Computed values

r2SCAN, at 300 K with vibrations gives LiAl3 in P63/mmc a r2SCAN volume at 300 K including vibrational effects of 16.36 Å³/atom.